DFT results

r²SCAN predicts that O12SeY6 (space group R-3) (at T = 600 K) has a frequency below which heat is carried (50%) of 72 cm-1 and a frequency below which heat is carried (90%) of 177 cm-1.
r²SCAN gives InN (space group F-43m) (at 600 K) a frequency below which heat is carried (50%) of 95 cm-1 and a frequency below which heat is carried (90%) of 165 cm-1.
r²SCAN predicts that Mn3Pt (space group P-4m2) (at 300 K) has a frequency below which heat is carried (50%) of 76 cm-1 and a frequency below which heat is carried (90%) of 194 cm-1.
r2SCAN+U gives MnO6Sc2Sn (space group R3) (at T = 600 K) a frequency below which heat is carried (50%) of 70 cm-1 and a frequency below which heat is carried (90%) of 168 cm-1.
r²SCAN gives Na2CuP (space group Cmcm) (at 300 K) a frequency below which heat is carried (50%) of 67 cm-1 and a frequency below which heat is carried (90%) of 153 cm-1.
r²SCAN gives Ba8Zr3Sb4O24 (space group I4/mmm) (at 600 K) a frequency below which heat is carried (50%) of 52 cm-1 and a frequency below which heat is carried (90%) of 205 cm-1.
r²SCAN predicts that Mn5Ge2 (space group Ibam) (at 600 K) has a frequency below which heat is carried (50%) of 67 cm-1 and a frequency below which heat is carried (90%) of 184 cm-1.
r²SCAN predicts that Gd3O6Sc (space group R-3) (at T = 600 K) has a frequency below which heat is carried (50%) of 52 cm-1 and a frequency below which heat is carried (90%) of 111 cm-1.
r2SCAN+rVV10 predicts that Ag2SSnTe3Zn (space group Cm) (at T = 300 K) has a frequency below which heat is carried (50%) of 23 cm-1 and a frequency below which heat is carried (90%) of 70 cm-1.
r2SCAN+rVV10 predicts that InSSb (space group Cm) (at T = 300 K) has a frequency below which heat is carried (50%) of 33 cm-1 and a frequency below which heat is carried (90%) of 75 cm-1.
r²SCAN predicts that Al3GaN4 (space group Pm) (at T = 300 K) has a frequency below which heat is carried (50%) of 108 cm-1 and a frequency below which heat is carried (90%) of 311 cm-1.
r²SCAN predicts that F2Ge2O3 (space group P-1) (at T = 300 K) has a frequency below which heat is carried (50%) of 91 cm-1 and a frequency below which heat is carried (90%) of 240 cm-1.